{"compound": "Hf2NbO8Ti", "space_group": "I-42m", "method": "PBEsol", "unit-cell volume [Å³]": 254.3, "number of formula units Z": 2, "volume per atom [Å³]": 10.59}
{"compound": "Ca3PbO5", "space_group": "P-43m", "method": "LDA", "unit-cell volume (Z = 1) [Å³]": 140.9}